Computed values

When PbEuTeO6 [P312] is calculated with DFT (r2SCAN), the energy above hull is 95 meV/atom, the cohesive energy is 4.36 eV/atom, the states at Fermi level is 0.50 per eV per atom, the unenhanced Sommerfeld coefficient is 10.62 mJ/(mol K²), the density is 7.23 g/cm³ and the formation energy with spin-orbit coupling is -1.629 eV/atom.
When LaMgIn [P-62m] is calculated with DFT (r2SCAN), the energy above hull is 0.0 meV/atom, the cohesive energy is 3.22 eV/atom, the states at Fermi level is 0.14 per eV per atom, the unenhanced Sommerfeld coefficient is 0.96 mJ/(mol K²) and the density is 5.36 g/cm³.
We ran DFT (r2SCAN) on FePd6Cu3 [P2_1/m] and found that its energy above hull is 37 meV/atom, its cohesive energy is 4.21 eV/atom, its states at Fermi level is 0.41 per eV per atom, its unenhanced Sommerfeld coefficient is 9.6 mJ/(mol K²) and its density is 10.65 g/cm³.
We ran DFT (r2SCAN) on ScZr5 [Cm] and found that its energy above hull is 20 meV/atom, its cohesive energy is 5.41 eV/atom, its states at Fermi level is 0.66 per eV per atom, its unenhanced Sommerfeld coefficient is 9.36 mJ/(mol K²) and its density is 5.89 g/cm³.
We ran DFT (r2SCAN) on K2CdCr2O8·2H2O [P-1] and found that its isochoric heat capacity (50 K) is 80 J/(mol K), its isochoric heat capacity (100 K) is 163 J/(mol K), its isochoric heat capacity (200 K) is 256 J/(mol K), its isochoric heat capacity (298 K) is 310 J/(mol K), its isochoric heat capacity (600 K) is 388 J/(mol K) and its isochoric heat capacity (1000 K) is 424 J/(mol K).
We ran DFT (r2SCAN) on UIr2Si2 [P4/nmm] and found that its energy above hull is 16 meV/atom, its cohesive energy is 6.77 eV/atom, its states at Fermi level is 0.64 per eV per atom, its unenhanced Sommerfeld coefficient is 7.50 mJ/(mol K²), its density is 13.45 g/cm³ and its formation energy with spin-orbit coupling is -0.963 eV/atom. Experiment gives UIr2Si2 (P4/nmm) a Sommerfeld coefficient of 105 mJ/(mol K²) (CaBe2Ge2 type).
We ran PBEsol+DMFT on a (11-20)-oriented surface of CoCuAl3 [R3m] (5.5-Å-thick slab) and found that its electronic heat capacity coefficient γ is 25.555 mJ/(mol K²).
We ran DFT (r2SCAN) on Ni3CrSe2S2 [Cmm2] and found that its energy above hull is 83 meV/atom, its cohesive energy is 4.04 eV/atom, its states at Fermi level is 0.72 per eV per atom, its unenhanced Sommerfeld coefficient is 13.52 mJ/(mol K²) and its density is 5.07 g/cm³.
We ran PBEsol+DMFT on CoAlRuCu [I4/mmm] and found that its electronic heat capacity coefficient γ is 27.904 mJ/(mol K²).
We ran DFT (r2SCAN) on SrAcPd2 [Amm2] and found that its energy above hull is 0.0 meV/atom, its cohesive energy is 4.12 eV/atom, its states at Fermi level is 0.52 per eV per atom, its unenhanced Sommerfeld coefficient is 4.88 mJ/(mol K²), its density is 7.90 g/cm³ and its formation energy with spin-orbit coupling is -0.737 eV/atom.
We ran PBEsol+DMFT on NiCu2Si [Fmmm] and found that its electronic heat capacity coefficient γ is 3.144 mJ/(mol K²).
When AgNi2AuO4 [P-6m2] is calculated with r²SCAN+U, the energy above hull is 6 meV/atom, the states at Fermi level is 0.44 per eV per atom, the unenhanced Sommerfeld coefficient is 8.24 mJ/(mol K²), the density is 8.75 g/cm³ and the formation energy with spin-orbit coupling is -0.764 eV/atom.
When Ru3Al5 [P4/mmm] is calculated with PBEsol+DMFT, the electronic heat capacity coefficient γ is 3.536 mJ/(mol K²).
We ran r²SCAN, harmonic, at constant volume on orthorhombic bismuth metasilicate (Bi2SiO5) [Cmc2_1] and found that its harmonic heat capacity at 298 K by r2SCAN is 150.4 J/(mol K).
When Ti7Te [Fm-3m] (at a pressure of 12 GPa) is calculated with PBEsol+DMFT, the electronic heat capacity coefficient γ is 26.288 mJ/(mol K²).
We ran DFT (r2SCAN) on La2IrSn3 [Cm] and found that its energy above hull is 80 meV/atom, its cohesive energy is 4.88 eV/atom, its states at Fermi level is 0.71 per eV per atom, its unenhanced Sommerfeld coefficient is 10.08 mJ/(mol K²), its density is 8.62 g/cm³ and its formation energy with spin-orbit coupling is -0.750 eV/atom.